DFT results

| Crystal | Symmetry | Case | Functional | Remark | Result | measured |
|---|---|---|---|---|---|---|
| potassium silver arsenide K₃Ag₃As₂ | No. 166 | - | PBEsol, with the gap widened to HSE06's | - | optical dielectric constant ε∞ with the gap opened to match HSE06 7.7; ε_static (Eg widened to the HSE06 value) 13.2 | - |
| C13H7N3Se | P21 | - | r2SCAN+D4 | - | cell volume per atom 10.9 A^3/atom | - |
| lanthanum nickel ruthenium arsenide La₂Ni₃RuAs₄ | No. 115 | - | r²SCAN | - | ρ × λ (worst axis) 40.5 ×10⁻¹⁶ Ω m²; transport spin polarisation 13 % | - |
| yttrium manganese sulfide Y₂MnS₄ | No. 227 | +3% uniaxial strain along [001] | PBEsol+DMFT | - | computed band gap Eg 1.78 eV | - |
| tungsten molybdenum oxide WMoO₄ | No. 65 | -0.75% uniaxial strain along [001] | GGA-PBEsol | - | cell volume per atom 10.8 A^3/atom | - |
| La₆Bi₃PTe₂ | No. 12 | on the lattice of La6Bi3PSe2 | HSE06 | - | DOS within ~0.4 eV of EF 0.286 states/eV per atom | - |
| WNiP2 | P63/mmc | - | r²SCAN | - | energy below which phonons contribute half of the electrical resistivity at 77 K 13 meV | - |
| wurtzite gallium(III) nitride | - | S–N complex (S_N–Nᵢ) | HSE06 | S_N–N_i(+4) has rearranged away from the named sites; S_N–N_i(+4) may not be converged | metastable ε(+4/+3) − Ev 0.58 eV; metastable Ec − ε(+4/+3) 2.62 eV | - |
| akimotoite (MgSiO3) | R-3 | - | BLYP | - | computed band gap Eg 5.77 eV | MgSiO3 (enstatite, Pbca): band gap = 8.8 eV (300 K, normal-incidence specular reflectance) |
| copper nickel oxide CuNi₄O₅ | No. 58 | - | r2SCAN+U | - | crystallographic density Dx 6.81 g/cc; energy relative to competing phases 31 meV atom⁻¹ | - |
| barium magnesium hydride BaMg₂H₆ | No. 123 | - | r²SCAN | - | cell volume per atom 13.8 A^3/atom | - |
| V₃Te₂Se₄ | No. 156 | - | HSE06 | - | computed band gap Eg 0.00 eV | - |